crystal & space group & system & functional & remark & result \\
\hline
PuF$_{5}$ (plutonium(V) fluoride) & No. 87 & at T = 300 K & r²SCAN+rVV10 & - & cutoff frequency for 50% of the phonon heat transport in 100 nm grains 46 1/cm; cutoff frequency for 90% of the phonon heat transport in 100 nm grains 428 1/cm \\
Rb2KInH6 & No. 225 & - & r2SCAN meta-GGA & - & position of the highest-frequency peak in the hydrogen NQR spectrum 0.025 MHz \\
Y2HfAs3 & P-3m1 & on the lattice of Y2HfP3 & r2SCAN meta-GGA & - & D(E) averaged from about 0.2 eV below to about 0.2 eV above E$_{F}$ 0.242 states/eV per atom; intraband plasma frequency ω$_{p}$ (isotropic average) 4.134 eV; intraband plasma frequency ω$_{p}$ (E ∥ ab) 4.544 eV; unscreened plasma frequency along c 3.157 eV; mean ρ$_{0}$ × λ over crystal directions 22.79 10⁻¹⁶ Ω m²; (ρλ)_ab 18.88 10⁻¹⁶ Ω m² \\
Ba$_{2}$F$_{11}$Ga$_{2}$K & No. 139 & - & r2SCAN meta-GGA & - & convex hull distance ΔE$_{hull}$ 11 meV atom⁻¹; E$_{coh}$ 4.73 eV/atom; density ρ 4.22 g cm⁻³ \\
a-AlN & - & $\mathrm{Ag_{i}}$, site-averaged & HSE06 hybrid DFT & this method missed its lab check in oxides; a learned potential made the glass; only 3 of 6 sites gave a value & 0 → +1 charge transition level above the valence band top, atoms fixed in the relaxed structure of charge state 0 1.54 eV; vertical charge transition level below the CBM, charge 0 to +1 2.03 eV; 0 → -1 charge transition level above the valence band top, atoms fixed in the relaxed structure of charge state 0 3.45 eV; vertical charge transition level below the CBM, charge 0 to -1 0.12 eV; -1 → 0 charge transition level above the valence band top, atoms fixed in the relaxed structure of charge state -1 1.59 eV; vertical charge transition level below the CBM, charge -1 to 0 1.98 eV \\
Mg2CoF6 & R3 & - & r²SCAN+U & - & principal EFG component V$_{zz}$ at the Co site 9.54 ×10²¹ V/m²; EFG asymmetry parameter η at the Co site 0.00; magnitude of the Co quadrupole coupling constant 96.9 MHz; position of the highest-frequency peak in the cobalt NQR spectrum 20.8 MHz \\
Al$_{2}$BeS$_{4}$ & No. 227 & temperature: 300 & r2SCAN meta-GGA & - & maximum directional lattice thermal conductivity at 300 K from the Boltzmann transport equation with r2SCAN 14.25 W/mK; isotope-pure κ$_{ph}$ at T = 300 K, averaged over directions (BTE, r2SCAN) 14.44 W/mK; four-phonon scattering rate of heat-carrying phonons normalized to their total rate at 300 K (Boltzmann equation, r2SCAN functional) 4.0 %; Λ at κ$_{cum}$/κ$_{L}$ = 0.5 (r2SCAN phonon BTE, 300 K) 49.5 nm; lattice contribution to the thermal conductivity along a at 300 K (Boltzmann transport, r2SCAN functional) 14.25 W/mK; κ$_{lat}$,b (300 K, BTE, r2SCAN) 14.25 W/mK \\
ZnSe (zinc(II) selenide) & - & $\mathrm{N_{Se}}$-$\mathrm{Cl_{Se}}$ associate & r2SCAN meta-GGA & - & binding energy E$_{b}$ (($\mathrm{Cl_{Se}}$–$\mathrm{N_{Se}}$)[0] from $\mathrm{Cl_{Se}}$[+] + $\mathrm{N_{Se}}$[-], isolated defects minus complex) 0.48 eV \\
CoMn$_{2}$Pd & No. 123 & - & r2SCAN meta-GGA & - & computed bandgap energy 0.00 eV \\
F$_{6}$SrTc & No. 166 & - & r2SCAN meta-GGA & - & Curie–Weiss θ -0.43 K \\
Ga$_{2}$O$_{5}$Zn$_{2}$ & No. 160 & at T = 600 K & r2SCAN meta-GGA & - & cutoff frequency for 50% of the phonon heat transport in 100 nm grains 103 1/cm; cutoff frequency for 90% of the phonon heat transport in 100 nm grains 306 1/cm \\
Y2BiSb & R-3m & - & r²SCAN+rVV10 & - & formation energy from the elements -1.27 eV/atom \\
Ga$_{0.633}$As$_{0.367}$P & No. 216 & random solid solution & HSE06 hybrid DFT & The cell didn't keep the structure that is given, since its atoms moved up to 0.9 Å from their sites and it was strained by 7%, so its values are those of a distorted form & computed bandgap energy 0.48 eV \\
CrMnSe$_{4}$ & No. 10 & - & rVV10 & - & net magnetization 0.87 μ_B/atom \\
K2CaCl4 & C2/m & +2% biaxial strain in the (010) plane, other dimensions held & DFT-LDA & - & ΔE vs. the undeformed cell 2.973 meV atom⁻¹; average in-plane stress (σ$_{xx}$ + σ$_{yy}$)/2 (tensile > 0) 1.009 GPa \\
Ge$_{3}$Si$_{13}$ & No. 1 & $\mathrm{Sb_{Ge}}$, lattice site 1a (0.5 0.82 0.06), growth environment most favourable for its incorporation & r²SCAN with HSE06 band edges & further charges may be stable & E$_{form}$ (E$_{F}$ at midgap) 0.68 eV \\
P$_{2}$S$_{7}$U & No. 70 & - & r²SCAN+rVV10 & - & absolute difference between majority- and minority-spin VBM energies 0.74 eV; fully spin-polarised energy range at the bottom of the conduction band 0.88 eV \\
AsCrO$_{6}$Sr & No. 149 & - & r²SCAN+U & - & hole effective mass in the ab plane 2.0 m_0; hole effective mass along c 2.8 m_0 \\
Al$_{2}$Ca$_{3}$Zn$_{4}$ & No. 12 & - & r2SCAN meta-GGA & - & reflectance at 450 nm 57 %; reflectance at 550 nm 64 %; reflectance at 633 nm 67 %; reflectance at 650 nm 67 % \\
LaO$_{2}$Rb & No. 194 & - & r2SCAN meta-GGA & - & average Bader charge of Rb 0.80 e; average Bader charge of La 2.05 e; average Bader charge of O -1.42 e \\
Cu$_{2}$O$_{3}$Si & No. 36 & - & r2SCAN meta-GGA & - & convex hull distance ΔE$_{hull}$ 149 meV atom⁻¹; E$_{coh}$ 5.11 eV/atom; density ρ 4.72 g cm⁻³ \\
Cd$_{3}$O$_{2}$S & No. 9 & - & r2SCAN meta-GGA & - & mean onsite force constant of the cadmium atoms 124 N/m; mean onsite force constant of the oxygen atoms 148 N/m; mean onsite force constant of the sulfur atoms 127 N/m \\
amorphous Ti85Te15 oxide & - & - & r²SCAN+rVV10 & a learned potential made the glass; this method failed its lab check; its conductivities tend to be low & harmonic (Allen-Feldman) thermal conductivity at 600 K 1.22 W/mK \\
Br$_{3}$ClSb$_{4}$Se$_{4}$ & No. 8 & - & HSE06+D3(BJ) & doubtful: it includes the strain energy of another functional's geometry & mixing energy relative to SbSeCl and SbSeBr in the P63mc structure 0.998 meV atom⁻¹ \\